* CaAl$_{2}$Se$_{2}$S$_{2}$(113) surface in Cccm, terminated by CaAl$_{2}$ over S: r²SCAN surface energy 0.50 J/m2
* InAlF$_{4}$(010) surface in Cc: r²SCAN surface energy 0.47 J/m2
* Fe$_{4}$CoGa$_{2}$(10$\bar{1}$4) surface in R$\bar{3}$m: r²SCAN surface energy 1.98 J/m2
* MgGa2GeN4 in I-42m, (102) surface: r²SCAN surface energy 2.03 J/m2
* Mg$_{2}$HgSn$_{3}$I$_{12}$(1$\bar{1}$1) surface in P$\bar{1}$: r²SCAN surface energy 0.08 J/m2
* Bi$_{2}$SeO$_{6}$(110) surface in Ccce, 8.0-Å-thick slab: r²SCAN surface energy 0.28 J/m2
* Ba2BiTaO6 in R-3, (10-11) surface: r²SCAN surface energy 0.67 J/m2
* Sr$_{2}$ZnTaO$_{6}$(20$\bar{2}$5) surface in R$\bar{3}$: r2SCAN+D3 surface energy 1.07 J/m2